orthorhombic NiAgAl [No. 63] by HSE (remark: doubtful: it relaxed to a cell whose proportions differ from the given one's by over 8%) -> unit cell volume 174.0 Å³, number of atoms in the cell 12
Ni3In2VO8 [R-3m] by PBE+U -> unit cell volume (hexagonal axes, 42 atoms) 492.7 Å³, volume per atom 11.73 Å³